Computed values

* AuRhS2 (space group R-3m): DFT (r2SCAN) cell volume V (hexagonal axes, 12 atoms) 227.8 Å³, volume per atom 18.98 Å³
* YbPd2 (space group Fd-3m): DFT (LDA) unit cell volume (Z = 8) 408.0 Å³